Simulation summary

Ba3TlBr (P21/m) was studied in r2SCAN+rVV10, where its hydrostatic bulk modulus equals 14.8 GPa.